DFT results

At the r2SCAN level, NaZn5 (space group P6/mmm) shows a Zn 3d PDOS at E_F (states/eV/Zn atom) of 0.005. According to r2SCAN, WMo2Cr3 (space group Cmmm) has a W 5d PDOS at E_F (states/eV/W atom) of 0.25, a Mo 4d PDOS at E_F (states/eV/Mo atom) of 0.32 and a Cr 3d PDOS at E_F (states/eV/Cr atom) of 0.51. At the r2SCAN level, TaVNi14 (space group P4/mmm) shows a Ta 5d PDOS at E_F (states/eV/Ta atom) of 0.20, a V 3d PDOS at E_F (states/eV/V atom) of 0.70 and a Ni 3d PDOS at E_F (states/eV/Ni atom) of 0.85. According to r2SCAN, Sr2AgHfS5 (space group Cmc2_1) has an Ag 4d PDOS at E_F (states/eV/Ag atom) of 0.45, a Sr 4d PDOS at E_F (states/eV/Sr atom) of 0.046, a Hf 5d PDOS at E_F (states/eV/Hf atom) of 0.066 and a S 3p PDOS at E_F (states/eV/S atom) of 0.41. According to r2SCAN, Sc3Ni8Ga4 (space group Fm-3m) has a Sc 3d PDOS at E_F (states/eV/Sc atom) of 0.68, a Ni 3d PDOS at E_F (states/eV/Ni atom) of 0.74, a Ga 4s PDOS at E_F (states/eV/Ga atom) of 0.038 and a Ga 4p PDOS at E_F (states/eV/Ga atom) of 0.54. At the r2SCAN level, BaAg3Sn (space group I4mm) shows a Ba 5d PDOS at E_F (states/eV/Ba atom) of 0.51, an Ag 4d PDOS at E_F (states/eV/Ag atom) of 0.044, a Sn 5s PDOS at E_F (states/eV/Sn atom) of 0.072 and a Sn 5p PDOS at E_F (states/eV/Sn atom) of 0.57. At the r2SCAN level, Cu2AuZn (space group Pmm2) shows a Cu 3d PDOS at E_F (states/eV/Cu atom) of 0.090, an Au 5d PDOS at E_F (states/eV/Au atom) of 0.083 and a Zn 3d PDOS at E_F (states/eV/Zn atom) of 0.006. At the r2SCAN level, TaNbMo14 (space group Cmmm) shows a Ta 5d PDOS at E_F (states/eV/Ta atom) of 0.28, a Nb 4d PDOS at E_F (states/eV/Nb atom) of 0.30 and a Mo 4d PDOS at E_F (states/eV/Mo atom) of 0.43. At the r2SCAN level, DyNi4Cd (space group F-43m) shows a Dy 5d PDOS at E_F (states/eV/Dy atom) of 0.16, a Ni 3d PDOS at E_F (states/eV/Ni atom) of 0.61 and a Cd 4d PDOS at E_F (states/eV/Cd atom) of 0.004. At the r2SCAN level, Li4Ca5Pt4 (space group I4/m) shows a Ca 3d PDOS at E_F (states/eV/Ca atom) of 0.32 and a Pt 5d PDOS at E_F (states/eV/Pt atom) of 0.099. According to r2SCAN, Zr2RhAl (space group Amm2) has a Zr 4d PDOS at E_F (states/eV/Zr atom) of 0.89, a Rh 4d PDOS at E_F (states/eV/Rh atom) of 0.42 and an Al 3p PDOS at E_F (states/eV/Al atom) of 0.33. At the r2SCAN level, Y2RhSn (space group P4/mmm) shows an Y 4d PDOS at E_F (states/eV/Y atom) of 0.52, a Rh 4d PDOS at E_F (states/eV/Rh atom) of 0.59, a Sn 5s PDOS at E_F (states/eV/Sn atom) of 0.033 and a Sn 5p PDOS at E_F (states/eV/Sn atom) of 0.27. At the r2SCAN level, La2CuGa3 (space group Fmmm) shows a La 5d PDOS at E_F (states/eV/La atom) of 1.09, a La 4f PDOS at E_F (states/eV/La atom) of 0.085, a Cu 3d PDOS at E_F (states/eV/Cu atom) of 0.14, a Ga 4s PDOS at E_F (states/eV/Ga atom) of 0.010 and a Ga 4p PDOS at E_F (states/eV/Ga atom) of 0.56. At the r2SCAN level, YZrIr (space group Pnma) shows an Y 4d PDOS at E_F (states/eV/Y atom) of 0.76, a Zr 4d PDOS at E_F (states/eV/Zr atom) of 0.99 and an Ir 5d PDOS at E_F (states/eV/Ir atom) of 0.22. According to r2SCAN, Ti3V3Ir2 (space group Pmm2) has a Ti 3d PDOS at E_F (states/eV/Ti atom) of 0.65, a V 3d PDOS at E_F (states/eV/V atom) of 0.80 and an Ir 5d PDOS at E_F (states/eV/Ir atom) of 0.25. At the r2SCAN level, RhGa6 (space group C2/c) shows a Rh 4d PDOS at E_F (states/eV/Rh atom) of 0.41, a Ga 4s PDOS at E_F (states/eV/Ga atom) of 0.084 and a Ga 4p PDOS at E_F (states/eV/Ga atom) of 0.20.